crystal & space group & system & theory & remark & formation energy per atom [eV atom⁻¹] & experimental value \\
\hline
orthoferrite YbFeO3 & Pnma & - & PBE+D3 & - & -2.23 & - \\
MgCoNiIn & F-43m & - & PET-OMat-S (machine-learned potential) & - & -0.06 & - \\
Ir2Ru4Sc3Hf3 & P4/mmm & - & r2SCAN & - & -0.92 & - \\
Pt3RhCa2 & R-3m & - & MACE-MPA-0 (machine-learned potential) & - & -0.84 & - \\
Nb3Ta2CN4 & P-6m2 & - & BEEF-vdW & - & -0.94 & - \\
Mg19SiO2N10 & P63/mmc & - & r2SCAN & - & -1.02 & - \\
Cs2KAu3Bi2 & R-3m & - & r2SCAN+rVV10 & - & -0.39 & - \\
Ti4C2GeCd & P-6m2 & - & BEEF-vdW & - & -0.68 & - \\
Cr2MgCl6 & C2/m & - & rVV10 & - & -1.40 & - \\
β-Lu2Si2O7 & - & - & HSE06 & - & -3.35 & - \\
Ru2MoAl7Co & Cm & - & r2SCAN & - & -0.45 & - \\
PdY2SrO6 & P21/c & - & r2SCAN & - & -2.65 & - \\
FeCoPd10 & P3m1 & - & r2SCAN & - & -0.05 & - \\
PtNbGe & Pnma & - & mBEEF & doubtful: it includes the strain energy of another functional's geometry & -0.66 & - \\
InMg3Se4 & P-43m & - & r2SCAN+rVV10 & - & -1.12 & - \\
FeBi2MnO6 & R-3 & - & r2SCAN & - & -1.55 & - \\
BiSn3Pd4Sr2 & P-4m2 & - & r2SCAN & - & -0.71 & - \\
CuY4Se2S & P2/m & - & r2SCAN & - & -1.64 & - \\
AgNpO2(SeO3) & P21/c & - & r2SCAN+U & - & -1.83 & - \\
PuHgO4 & P21/c & - & r2SCAN+U & - & -1.84 & - \\
CoSi2 & P6/mmm & - & RPA@r2SCAN & - & 0.50 & CoSi2 (CaF2 type, Fm-3m): formation enthalpy = -23.6 kcal/mol (298 K) \\
C9H18CoN3OS2 & P-1 & - & r2SCAN+rVV10 & - & -0.13 & - \\
ScHfZr6 & P-6m2 & - & PET-OMat-S (machine-learned potential) & - & -0.02 & - \\
Pt8Hf & I4/mmm & - & BEEF-vdW & - & -0.52 & - \\
Mo4Cr3 & I4/mmm & no spin & r2SCAN & - & 0.20 & - \\
AuRb5As2 & P63/mmc & - & r2SCAN+rVV10 & - & -0.52 & - \\
InO3H3 & R-3 & - & PBE+D3 & - & -1.30 & InO3H3 (Im-3): formation enthalpy = -895 kJ/mol (298 K) \\
HgAgLiSiSe3Te & P1 & - & r2SCAN+SOC & - & -0.52 & - \\
In2YK3O6 & C2/m & - & r2SCAN & - & -2.19 & - \\
Sn3ScLu2O6 & C2/m & - & optPBE-vdW & - & -2.63 & - \\
NiMg5Bi2O9 & Aem2 & - & r2SCAN+U & - & -2.29 & - \\
Hf3ZrTi4Al6 & Imm2 & - & TM & doubtful: it includes the strain energy of another functional's geometry & -0.43 & - \\